formula & space group & functional & shortest Pu–F distance [Å] & shortest Ag–F distance [Å] \\
\hline
AgPuF5 & C2/c & r2SCAN meta-GGA & 2.12 & 2.33 \\